Simulation summary

crystal & symmetry & method & remark & result \\
\hline
TiRh & P4/mmm & r²SCAN+rVV10 & - & cell volume V (Z = 1) 29.18 Å³ \\
CoAu3 & Pm-3m, no. 221 & GGA-PBE & not the ground state & conventional cell volume 66.66 Å³; number of formula units Z 1; volume per atom 16.66 Å³ \\
Cu5Ga3 & Pmm2, no. 25 & GGA-PBEsol & - & conventional cell volume 100.5 Å³; number of formula units Z 1 \\
AgBS2 & P21, no. 4 & GGA-PBEsol & - & unit-cell volume 142.3 Å³; number of formula units Z 2 \\
IrCu3 & Pm-3m, no. 221 & SCAN+rVV10 & - & conventional cell volume 47.39 Å³; number of formula units Z 1 \\
ScAlN2 & Pmc21, no. 26 & r²SCAN & doubtful: it relaxed to a cell whose proportions differ from the given one's by over 8% & unit cell volume 97.40 Å³; number of formula units Z 2 \\
Pb4H6Cl10Si4 & P-1 & rVV10 & - & unit cell volume 604.0 Å³; number of formula units Z 1; volume per atom 25.16 Å³ \\
Li2Pt2H5 & Imma, no. 74 & r²SCANh & - & unit cell volume (Z = 4) 312.5 Å³; volume per atom 8.680 Å³ \\
SrZn2Sn2 & P21/m, no. 11 & r²SCAN & - & conventional cell volume 242.4 Å³; number of formula units Z 2 \\
AuAg3 & I4/mmm, no. 139 & HSE & - & unit cell volume 141.1 Å³; number of formula units Z 2 \\
Au3Bi2 & P-3m1, no. 164 & GGA-PBEsol & - & cell volume V 122.5 Å³; number of formula units Z 1 \\
fluorite-type PtGa2 & Fm-3m, no. 225 & GGA-PBEsol & - & volume of the unit cell 207.3 Å³; number of atoms in the cell 12 \\
WTiSe4 & P-3m1, no. 164 & PBE+D3(BJ) & - & unit cell volume 245.0 Å³; number of formula units Z 2; volume per atom 20.42 Å³ \\
L12 ScIr3 & Pm-3m & r²SCAN+rVV10 & - & cell volume V 60.18 Å³; number of formula units Z 1; volume per atom 15.05 Å³ \\
Cu6SnWS8 & P-4m2, no. 115 & r²SCAN & - & volume of the unit cell (16 atoms) 299.7 Å³; volume per atom 18.73 Å³ \\
Ir3S8 & R-3, no. 148 & r²SCAN & - & cell volume (hexagonal axes, Z = 3) 551.4 Å³ \\